r2SCAN meta-GGA run on K₂Se₂Te (space group Immm, No. 71) finished: density = 3.86 g cm⁻³, energy above the lowest-energy combination of other phases = -15 meV per atom, cohesive energy = 2.76 eV/atom